Calculated properties

Within r2SCAN, ZnAlON (Pmc21) is found to have a cell volume V of 88.16 Å³ and a number of formula units Z of 2. Within rev-vdW-DF2, Hg4SSe2Te (R3m) is found to have a cell volume V (hexagonal axes) of 748.1 Å³ and a number of formula units Z of 3. Within HSE06, chrysoberyl (beryllium aluminium oxide) is found to have a cell volume V (Z = 4) of 226.8 Å³. tetragonal HfZr5As8 (I-4, No. 82) was studied in PBEsol, where its cell volume V (28 atoms) equals 524.9 Å³. Within r²SCAN+rVV10, triclinic FePb2Sb (P-1, No. 2) is found to have a cell volume V of 2226 Å³ and a number of formula units Z of 20. Within SevenNet-l3i5 (machine-learned potential), cubic Mg3ZnTe4 (P-43m, No. 215) is found to have a cell volume V of 267.0 Å³ and a number of atoms in the cell of 8. tetragonal Sc8Ta (I4/mmm, No. 139) was studied in PBEsol, where its cell volume V (18 atoms) equals 405.4 Å³. triclinic Li2HPSe4 (P1, No. 1) was studied in r2SCAN, where its cell volume V equals 175.4 Å³ and its number of formula units Z equals 1. Within r2SCAN, NbMo5 (P2/m) is found to have a cell volume V (6 atoms) of 95.88 Å³. Within r2SCAN, monoclinic Li2PuZr2Se6 (C2/m, No. 12) is found to have a cell volume V of 523.8 Å³, a number of formula units Z of 2 and a volume per atom of 23.81 Å³. TlGa3Al2As6 (P3m1) was studied in r2SCAN, where its cell volume V equals 287.6 Å³, its number of atoms in the cell equals 12 and its volume per atom equals 23.97 Å³. tetragonal Ni8Zn (I4/mmm, No. 139) was studied in PBEsol, where its cell volume V (Z = 2) equals 190.7 Å³. RbNa2AgS2 (Pnnm) was studied in SevenNet-l3i5 (machine-learned potential) (remark: doubtful: it relaxed to a cell whose proportions differ from the given one's by over 8%), where its cell volume V (12 atoms) equals 348.2 Å³. Within OFR2, Sr2Ni4Mg3Zn3 (P6/mmm) is found to have a cell volume V (12 atoms) of 216.6 Å³. monoclinic C8H18N2O4 (C2/m, No. 12) was studied in MACE-MPA-0+D3(BJ) (machine-learned potential), where its cell volume V (64 atoms) equals 544.8 Å³ and its volume per atom equals 8.513 Å³. triclinic C2H9N4O4PS (P-1, No. 2) was studied in r²SCAN+rVV10, where its cell volume V (42 atoms) equals 417.1 Å³.